Calculated properties

## Sc2O2(SeO3) (P2_1/c, monoclinic)
r²SCAN results
volume of the unit cell (Z = 4): 430.1 Å³

## Mg2Zn2SeTe3 (P-4m2)
PBEsol results
unit cell volume: 232.0 Å³
number of formula units Z: 1

## LiInTe (R-3m, rhombohedral)
r²SCAN+rVV10 results
unit-cell volume (hexagonal axes): 492.3 Å³
number of atoms in the cell: 18
volume per atom: 27.35 Å³

## HgBr (I4/mmm)
LDA results
cell volume V: 221.2 Å³
number of atoms in the cell: 8